{"compound": "intermetallic Y2Fe4Co13", "space_group": "R3m, #160", "method": "r²SCAN", "occupation n_4d per Y atom": 2.4, "yttrium 4d band centre (filled states only, Fermi level at zero) [eV]": -2.66, "occupation n_3d per Fe atom": 6.7, "iron 3d band centre (filled states only, Fermi level at zero) [eV]": -3.08, "occupation n_3d per Co atom": 7.8, "cobalt 3d band centre (filled states only, Fermi level at zero) [eV]": -2.75}
{"compound": "iron indium tin oxide Fe2InSnO6", "space_group": "P1, #1", "method": "r2SCAN+U", "Vzz(In) [×10²¹ V/m²]": 6.40, "ηQ(In)": 0.17, "magnitude of CQ(In) [MHz]": 119, "maximum indium nuclear quadrupole resonance (NQR) frequency [MHz]": 19.8, "Vzz(Sn) [×10²¹ V/m²]": -2.37, "ηQ(Sn)": 1}
{"compound": "magnesium rhodium tin germanide Mg4Rh2SnGe", "space_group": "P-6m2, #187", "method": "r²SCAN", "compression modulus [GPa]": 93}
{"compound": "RbOH·H2O", "space_group": "Cmc21", "system": "F on O's site, site 4a at 0 0.16 0.49, in the growth that favours it most", "method": "r2SCAN with HSE06 band edges", "formation energy in the +1 charge state with the Fermi level at the valence band maximum [eV]": -2.72, "formation energy in the -1 charge state with the Fermi level at the valence band maximum [eV]": 5.26}
{"compound": "intermetallic MnFePt6", "space_group": "P4/mmm, #123", "method": "r²SCAN", "occupation n_3d per Mn atom": 5.5, "manganese 3d band centre (filled states only, Fermi level at zero) [eV]": -2.92, "occupation n_3d per Fe atom": 6.4, "iron 3d band centre (filled states only, Fermi level at zero) [eV]": -4.22, "occupation n_5d per Pt atom": 9.0, "platinum 5d band centre (filled states only, Fermi level at zero) [eV]": -3.58}
{"compound": "LiBC4O8", "space_group": "Pnma", "method": "r²SCAN", "compression modulus [GPa]": 19}
{"compound": "P63/mmc Mg(0001) on I222 Ag2BaSnSe4(010)", "method": "r2SCAN+rVV10", "remark": "this method failed a lab check: work of separation", "ideal work of separation [J/m²]": 1.06}
{"compound": "intermetallic La2AgAu6", "space_group": "P-3m1, #164", "method": "r²SCAN", "N_5d(EF) of La in states/(eV·La atom)": 0.84, "N_4f(EF) of La in states/(eV·La atom)": 0.095, "N_4d(EF) of Ag in states/(eV·Ag atom)": 0.052, "N_5d(EF) of Au in states/(eV·Au atom)": 0.057}
{"compound": "Ag2O3", "space_group": "Fdd2", "system": "Co on Ag's site, in equilibrium with the phases into which the crystal would decompose", "method": "r2SCAN with HSE06 band edges", "remark": "further charges may be stable", "E_form (EF at midgap) [eV]": 0.91}
{"compound": "thallium uranium tantalum oxide Tl2U3TaO12", "space_group": "P-1, #2", "method": "r2SCAN+U", "saturation magnetic polarisation Js [T]": 0.035}
{"compound": "calcium scandium telluride CaSc2Te4", "space_group": "P2/m, #10", "method": "r2SCAN+rVV10", "calculated VBM–CBM gap [eV]": 0.44}
{"compound": "Y3Ag2Au", "space_group": "P4/mmm", "method": "r²SCAN", "shear elastic modulus [GPa]": 31.7, "Young's modulus [GPa]": 83.8, "Poisson coefficient": 0.32, "theoretical density [g/cm3]": 7.99, "K [GPa]": 79.4, "universal elastic anisotropy index": 0.06}
{"compound": "intermetallic Y4FeRuCo2", "space_group": "Pm, #6", "method": "MACE-MPA-0 (machine-learned potential)", "volume [A^3/atom]": 21.3}
{"compound": "intermetallic Sr2RhPd3Bi4", "space_group": "P-4m2, #115", "method": "r2SCAN+rVV10", "intensity reflection coefficient at 450 nm [%]": 37, "intensity reflection coefficient at 550 nm [%]": 35, "intensity reflection coefficient at 633 nm [%]": 56, "intensity reflection coefficient at 650 nm [%]": 58}
{"compound": "Ag2HgSnS2Se2", "space_group": "Fmm2, #42", "method": "GGA-PBEsol", "compression modulus [GPa]": 57}
{"compound": "Al2PAs", "space_group": "Pmc21", "system": "+1.5% uniaxial strain along [100]", "method": "GFN1-xTB (tight binding)", "volume [A^3/atom]": 21.6}